{"compound": "HfMoB₂", "space_group": "No. 38", "method": "DFT (r2SCAN)", "remark": "metallic, and in good metals electrons carry most of the heat", "electronic thermal conductivity by Wiedemann Franz at 300 K [W/(m K)]": 45, "bulk over shear modulus": 1.28, "longitudinal sound speed [km/s]": 6.96, "transverse sound speed [km/s]": 4.30, "mean sound speed [km/s]": 4.75, "Debye temperature [K]": 628, "minimum lattice thermal conductivity [W/(m K)]": 1.7}
{"compound": "NdAu₂In", "space_group": "No. 225", "method": "DFT (r2SCAN)", "remark": "metallic, and in good metals electrons carry most of the heat", "electronic thermal conductivity by Wiedemann Franz at 300 K [W/(m K)]": 22, "bulk over shear modulus": 4.92, "longitudinal sound speed [km/s]": 3.11, "transverse sound speed [km/s]": 1.25, "mean sound speed [km/s]": 1.41, "Debye temperature [K]": 149, "minimum lattice thermal conductivity [W/(m K)]": 0.39}
{"compound": "Heusler Co₂FeGa", "system": "at 300 K", "method": "DFT (r2SCAN)", "remark": "metallic, and in good metals electrons carry most of the heat; the lattice part leaves out scattering by electrons, so may be too high", "electronic thermal conductivity by Wiedemann Franz at 300 K (PBEsol) [W/(m K)]": 120, "lattice thermal conductivity [W/(m K)]": 33, "isotopically pure lattice thermal conductivity [W/(m K)]": 33, "lattice thermal conductivity in 100 nm grains [W/(m K)]": 23, "lattice thermal diffusivity [mm²/s]": 9.8, "isochoric heat capacity [MJ/(m³ K)]": 3.31, "heat capacity weighted anharmonic linewidth percent of frequency": 0.41}
{"compound": "CaLaAl₂Si₂", "space_group": "No. 164", "method": "DFT (r2SCAN)", "remark": "metallic, and in good metals electrons carry most of the heat", "electronic thermal conductivity by Wiedemann Franz at 300 K [W/(m K)]": 13, "bulk over shear modulus": 1.35, "longitudinal sound speed [km/s]": 6.17, "transverse sound speed [km/s]": 3.77, "mean sound speed [km/s]": 4.16, "Debye temperature [K]": 437, "minimum lattice thermal conductivity [W/(m K)]": 0.95}
{"compound": "Y₃AuZn₂", "space_group": "No. 123", "method": "DFT (r2SCAN)", "remark": "metallic, and in good metals electrons carry most of the heat", "electronic thermal conductivity by Wiedemann Franz at 300 K [W/(m K)]": 16, "bulk over shear modulus": 1.93, "longitudinal sound speed [km/s]": 4.12, "transverse sound speed [km/s]": 2.28, "mean sound speed [km/s]": 2.54, "Debye temperature [K]": 267, "minimum lattice thermal conductivity [W/(m K)]": 0.60}
{"compound": "D023 HfAl₃", "method": "DFT (r2SCAN)", "remark": "metallic, and in good metals electrons carry most of the heat", "electronic thermal conductivity by Wiedemann Franz at 300 K [W/(m K)]": 66, "bulk over shear modulus": 1.26, "longitudinal sound speed [km/s]": 6.06, "transverse sound speed [km/s]": 3.76, "mean sound speed [km/s]": 4.15, "Debye temperature [K]": 482, "minimum lattice thermal conductivity [W/(m K)]": 1.1}
{"compound": "ThSb₂", "space_group": "No. 129", "method": "r²SCAN+rVV10", "remark": "metallic, and in good metals electrons carry most of the heat", "electronic thermal conductivity by Wiedemann Franz at 300 K (r2SCAN) [W/(m K)]": 32, "bulk over shear modulus": 2.32, "longitudinal sound speed [km/s]": 3.76, "transverse sound speed [km/s]": 1.97, "mean sound speed [km/s]": 2.20, "Debye temperature [K]": 212, "minimum lattice thermal conductivity [W/(m K)]": 0.45}
{"compound": "Ti₄ZnN₂", "space_group": "No. 63", "method": "DFT (r2SCAN)", "remark": "metallic, and in good metals electrons carry most of the heat", "electronic thermal conductivity by Wiedemann Franz at 300 K [W/(m K)]": 25, "bulk over shear modulus": 1.56, "longitudinal sound speed [km/s]": 8.06, "transverse sound speed [km/s]": 4.74, "mean sound speed [km/s]": 5.25, "Debye temperature [K]": 678, "minimum lattice thermal conductivity [W/(m K)]": 1.8}
{"compound": "SrMgCu₂Zn₂", "space_group": "No. 164", "method": "DFT (r2SCAN)", "remark": "metallic, and in good metals electrons carry most of the heat", "electronic thermal conductivity by Wiedemann Franz at 300 K [W/(m K)]": 85, "bulk over shear modulus": 1.95, "longitudinal sound speed [km/s]": 4.29, "transverse sound speed [km/s]": 2.37, "mean sound speed [km/s]": 2.64, "Debye temperature [K]": 293, "minimum lattice thermal conductivity [W/(m K)]": 0.70}
{"compound": "MgSi₂", "space_group": "No. 166", "method": "DFT (r2SCAN)", "remark": "metallic, and in good metals electrons carry most of the heat", "electronic thermal conductivity by Wiedemann Franz at 300 K [W/(m K)]": 23, "bulk over shear modulus": 1.71, "longitudinal sound speed [km/s]": 7.34, "transverse sound speed [km/s]": 4.21, "mean sound speed [km/s]": 4.68, "Debye temperature [K]": 520, "minimum lattice thermal conductivity [W/(m K)]": 1.2}
{"compound": "Mo₂P₃", "space_group": "No. 187", "method": "DFT (r2SCAN)", "remark": "metallic, and in good metals electrons carry most of the heat", "electronic thermal conductivity by Wiedemann Franz at 300 K [W/(m K)]": 30, "bulk over shear modulus": 1.73, "longitudinal sound speed [km/s]": 7.25, "transverse sound speed [km/s]": 4.14, "mean sound speed [km/s]": 4.60, "Debye temperature [K]": 548, "minimum lattice thermal conductivity [W/(m K)]": 1.4}
{"compound": "Sc₂AlN", "space_group": "No. 194", "method": "DFT (r2SCAN)", "remark": "metallic, and in good metals electrons carry most of the heat", "electronic thermal conductivity by Wiedemann Franz at 300 K [W/(m K)]": 21, "bulk over shear modulus": 1.36, "longitudinal sound speed [km/s]": 8.16, "transverse sound speed [km/s]": 4.97, "mean sound speed [km/s]": 5.49, "Debye temperature [K]": 647, "minimum lattice thermal conductivity [W/(m K)]": 1.6}